DFT results

Calculations on a complex of a Lu-for-Hf substitution and a S-for-O substitution (Lu_Hf–S_O) in monoclinic hafnium oxide in P2_1/c with HSE06 (remark: Lu_Hf–S_O(+7) may not be converged; the host may rearrange around Lu_Hf–S_O(+5); Lu_Hf–S_O(+5) may not be converged; a level of Lu_Hf–S_O may be missing) yield a (+7/+5) charge transition level above the VBM of 0.47 eV and a (+7/+5) charge transition level below the CBM of 5.22 eV.

Calculations on N on O's site in TaON in C2/m (site 4i at 0.36 0 0.79) with r2SCAN with HSE06 band edges yield a (+3/+2) charge transition level above the VBM of 0.56 eV and a (+3/+2) charge transition level below the CBM of 2.82 eV.

With r²SCAN, we obtain for a complex of a Si-for-Al substitution and interstitial N (Si_Al–N_i) in aluminum nitride (AlN) (remark: the host may rearrange around Si_Al–N_i(-2)) a (0/-2) charge transition level above the VBM of 4.01 eV.

Calculations on a Si-for-Ga substitution (Si_Ga) in tetragonal Ga2GeN4Zn in I-42m with DD-RSH-CAM yield a (+1/0) charge transition level above the VBM of 3.41 eV and a (+1/0) charge transition level below the CBM of 0.03 eV.

With r2SCAN+rVV10 with HSE06 band edges, we obtain for a Si-for-As substitution (Si_As) in tetragonal AsKLi2Se4 in I-42m (remark: further charges may be stable) a (0/-1) charge transition level above the VBM of 0.91 eV and a (0/-1) charge transition level below the CBM of 0.89 eV.

Calculations on interstitial N (N_i) in monoclinic Al7BN8 in Cm with r2SCAN with HSE06 band edges (remark: further charges may be stable) yield a (-1/-3) charge transition level above the VBM of 3.56 eV and a (-1/-3) charge transition level below the CBM of 1.53 eV.

With r2SCAN with HSE06 band edges, we obtain for interstitial F (F_i) in tetragonal silver hexafluorotitanate (Ag2TiF6) in P4_2/mnm (remark: further charges may be stable; Its formation energy is below zero at every Fermi level, so either the crystal takes up this defect in bulk, or a competing phase that would limit it isn't listed) a (0/-1) charge transition level above the VBM of 1.64 eV and a (0/-1) charge transition level below the CBM of 2.58 eV.

Calculations on an oxygen–silicon divacancy (V_O–V_Si) in sinoite (disilicon dinitride oxide) with r²SCAN (remark: v_O–v_Si(-3) may not be converged; v_O–v_Si(-4) may not be converged) yield a (-3/-4) charge transition level above the VBM of 4.99 eV.

With r2SCAN with HSE06 band edges, we obtain for a Ba-for-Cs substitution (Ba_Cs) in triclinic Cs3LiO16Ti7 in P1 (1a site at (0.69, 0.32, 1.02)) (remark: further charges may be stable) a (+1/0) charge transition level above the VBM of 3.85 eV and a (+1/0) charge transition level below the CBM of 0.71 eV.

Calculations on Ca on the Ge site (Ca_Ge) in monoclinic CaGeO5Si in C2/c with HSE06 yield a (+1/-1) charge transition level above the VBM of 0.75 eV, a (+1/-1) charge transition level below the CBM of 4.97 eV, a (-1/-2) charge transition level above the VBM of 1.66 eV and a (-1/-2) charge transition level below the CBM of 4.06 eV.

With HSE06, we obtain for S on the As site (S_As) in rhombohedral AsCdInS in R3m a (+1/0) charge transition level above the VBM of 0.91 eV and a (+1/0) charge transition level below the CBM of 0.00 eV.

With DD-RSH-CAM, we obtain for a Se vacancy (V_Se) in rhombohedral AlAsSeZn in R3m (remark: further charges may be stable) a (+2/0) charge transition level above the VBM of 1.19 eV, a (+2/0) charge transition level below the CBM of 1.65 eV, a (0/-2) charge transition level above the VBM of 2.28 eV and a (0/-2) charge transition level below the CBM of 0.56 eV.